DFT results

crystal, space group, method, result
ZnCdPbO3, P4mm, r2SCAN+rVV10, volume of the conventional unit cell 189.4 Å³; number of formula units Z 2
SnCSi6, Cm, HISS, conventional cell volume 296.0 Å³; number of atoms in the cell 16; volume per atom 18.50 Å³
TaSn, R-3m, r2SCAN, "volume of the conventional unit cell (hexagonal axes, 78 atoms) 1597 Å³"
ZnCu7, Fm-3m, PBEsol, unit cell volume 373.0 Å³; number of formula units Z 4